Calculated properties

## cubic SrTiO$_3$(110)/β-Mg$_2$Si(111) heterojunction
r2SCAN+rVV10 with HSE06 band edges results
valence band discontinuity ΔE$_v$ (positive if higher in the film): -3.16 eV
conduction band discontinuity ΔE$_c$ (positive if higher in the film): -0.367 eV

## BaS$_2$ (#71)
r2SCAN+rVV10 results
effective mass of holes in the a direction: 0.56 mₑ
m$_h$* along b: 0.74 mₑ
hole mass parallel to the c-axis: 0.98 mₑ

## Al$_3$B$_3$H$_3$O$_{12}$Y (#9)
r2SCAN+rVV10 results
ΔE$_f$: -2.7 eV atom⁻¹

## SrMgCu2Zn2 (P-3m1)
DFT-r2SCAN results
imaginary dielectric function ε$_2$ (interband only) at 3 eV: 11
imaginary dielectric function ε$_2$ (interband only) at 5 eV: 3.7

## BiCaF$_5$ (#14)
DFT-r2SCAN results
electric field gradient V$_{zz}$ at Ca: 1.87 ×10²¹ V/m²
calcium electric field gradient (EFG) asymmetry parameter: 0.15
magnitude of the Ca quadrupole coupling constant: 1.84 MHz
Ca NQR frequency ν$_{NQR}$ (highest line): 0.394 MHz
electric field gradient V$_{zz}$ at Bi: -21.2 ×10²¹ V/m²
bismuth electric field gradient (EFG) asymmetry parameter: 0.37

## FNb$_2$O$_7$Ta (#65)
DFT-r2SCAN results
average Ta Bader charge: 3.11 e
average Nb Bader charge: 2.95 e
average O Bader charge: -1.18 e
average F Bader charge: -0.74 e

## CuNaO (#139)
DFT-r2SCAN results
ΔE$_f$: -1.1 eV atom⁻¹

## ordered K$_{0.5}$Li$_{0.5}$InO$_2$ (#63)
DFT-r2SCAN results
effective mass of holes in the a direction: 3.6 mₑ
hole mass parallel to the c-axis: 7.2 mₑ
m$_h$* along b: 15 mₑ